First-principles data

With r2SCAN meta-GGA, we obtain for the (121) surface of HoAu4 in I4/m (ending in HoAu4 over HoAu4) a surface energy σ of 1.1 J m-2.
Calculations on zircon-type ZrSiO4 (-1% biaxial strain in the (110) plane) with HSE06+BSE yield a binding energy Eb of the lowest-energy direct exciton of 0.907 eV, an optical gap (lowest bright exciton) of 5.848 eV and a n(589 nm) with excitonic effects of 2.033. Experiment gives unstrained ZrSiO4 (zircon, I41/amd) a refractive index of 1.923 (white light).
Calculations on TiWCoCu in Pmmm (+2% uniaxial strain along [001], other dimensions held) with OFR2 yield a mean density of states in a window of roughly ±0.2 eV centred on EF of 0.907 states/eV per atom, a mean carrier speed at the Fermi energy of 3.718 10⁵ m/s, a strain energy of 4.264 meV atom⁻¹ and an axial stress under uniaxial loading (tensile positive) of 5.652 GPa.
Calculations on CoPt3O6 in Cmmm with r2SCANh (remark: not the ground state) yield a net spin moment of 0.3 Bohr magnetons per atom.
With r2SCAN meta-GGA, we obtain for diopside-type CaMgGe2O6 a hull distance of 0.0 meV atom⁻¹, a cohesive energy of the solid of 5.32 eV atom⁻¹ and a mass density of 4.28 g/cm³.
With r2SCAN meta-GGA, we obtain for SrMn2Ge in Cmcm a mass density of 4.87 g/cm³, an energy relative to competing phases of 181 meV atom⁻¹, a cohesive energy of the solid of 3.28 eV atom⁻¹ and a Fermi-level density of states of 0.31 per eV per atom.
Calculations on Rb2AgCdBr5 in Cmc21 with r2SCAN+rVV10 yield a distance between the nearest silver and bromine atoms of 2.57 angstrom, a distance between the nearest cadmium and bromine atoms of 2.70 angstrom and a distance between the nearest rubidium and bromine atoms of 3.31 angstrom.
Calculations on hexagonal WC(10-10)/cubic RuAl(100), lattice match 3 with r2SCAN+rVV10 yield an interface separation energy of 5.71 J m-2, a shortest distance across the interface of 1.94 angstrom and a contact potential difference V_CPD of 1.05 eV.